VSiC$_2$ [Pm, no. 6]; DFT (PBE); conventional cell volume (20 atoms) 222.0 Å³
calcite-type ScBO3 [R-3c]; DFT-LDA; conventional cell volume (hexagonal axes, Z = 6) 290.8 Å³; volume per atom 9.693 Å³
Mn4VPtC2 [Immm]; DFT (PBEsol); conventional cell volume 158.2 Å³; number of atoms in the cell 16
barium trisulfide [Aea2, no. 41]; PBEsol+D3(BJ); conventional cell volume 408.9 Å³; number of formula units Z 4; volume per atom 25.56 Å³
α-titanium; AM05; conventional cell volume 33.48 Å³; number of atoms in the cell 2; volume per atom 16.74 Å³
LiPaN$_2$ [R-3m, no. 166]; rev-vdW-DF2; conventional cell volume (hexagonal axes, 24 atoms) 301.0 Å³
PtAl$_4$ [R-3m, no. 166]; r²SCAN-L; conventional cell volume (hexagonal axes, 15 atoms) 233.9 Å³; volume per atom 15.59 Å³
CeIr$_2$Ge$_2$ [P4/nmm, no. 129]; r2SCAN meta-GGA; conventional cell volume (10 atoms) 182.4 Å³; volume per atom 18.24 Å³